formula	symmetry	system	method	remark	result
SrYO(BO₃)	No. 62	holes	r²SCAN + SOC	-	(S²σ/τ)_max at room temperature 12 ×10¹⁰ W/(m K² s); (S²σ/τ)_max at T = 600 K 17 ×10¹⁰ W/(m K² s)
Na₂P₂S₆	No. 11	conduction electrons	HSE06 + SOC	-	(S²σ/τ)_max at room temperature 8.8 ×10¹⁰ W/(m K² s)
CdZn₇Se₈	No. 216	conduction electrons	r²SCAN + SOC	-	(S²σ/τ)_max at room temperature 1.4 ×10¹⁰ W/(m K² s); (S²σ/τ)_max at T = 600 K 3.8 ×10¹⁰ W/(m K² s); (S²σ/τ)_max at T = 900 K 6.8 ×10¹⁰ W/(m K² s)
GeSb2Se4	R3m	electrons	r²SCAN + SOC	The undoped crystal's own electrons and holes change the coefficient by 10 μV/K or more up to 10¹⁹ per cm³ at 300 K, up to 10²⁰ at 600 K and up to 10²⁰ at 900 K, and the second set's often at heavier doping and lower temperature too. Those values, of which some even have their sign reversed, hang on the gap, and on giving electrons and holes the same relaxation time. r2SCAN usually makes a gap too narrow. HSE06 gives these bands a gap of 0.08 eV	(S²σ/τ)_max at room temperature 13 ×10¹⁰ W/(m K² s); (S²σ/τ)_max at T = 600 K 34 ×10¹⁰ W/(m K² s); (S²σ/τ)_max at T = 900 K 55 ×10¹⁰ W/(m K² s)